First-principles data

- K₂TiSi₃O₉ (space group No. 146): the Bethe-Salpeter equation (on r2SCAN's bands, from G0W0's gap) calculated energy of the lowest optically active exciton (with Eg from G0W0) 4.62 eV